When Al₂In₅Ti₄ (space group No. 10) is calculated with r2SCAN, the elastic constant (C46) is 5.4 GPa.

We ran r2SCAN on Zr4NiRu3 (space group Pmmm) and found that its elastic constant (C11) is 306 GPa, its elastic constant (C12) is 115 GPa, its elastic constant (C13) is 111 GPa, its elastic constant (C22) is 275 GPa, its elastic constant (C23) is 139 GPa and its elastic constant (C33) is 276 GPa.